| Formula | Space group | Method | Result |
|---|---|---|---|
| Ni9Mg3C2P | P-3m1, No. 164 | DFT (r2SCAN) | mean Bader charge on magnesium atoms 1.60 e; mean Bader charge on nickel atoms -0.21 e; mean Bader charge on carbon atoms -1.09 e; mean Bader charge on phosphorus atoms -0.75 e |
| CsTaSe3 | P63mc | r2SCAN+rVV10 | EFG tensor eigenvalue V_zz for Cs 3.47 ×10²¹ V/m²; asymmetry parameter of the electric field gradient at Cs 0.00; Cs quadrupolar coupling constant C_Q (absolute value) 0.288 MHz; highest Cs NQR frequency 0.062 MHz; EFG tensor eigenvalue V_zz for Ta -6.95 ×10²¹ V/m²; asymmetry parameter of the electric field gradient at Ta 0.00 |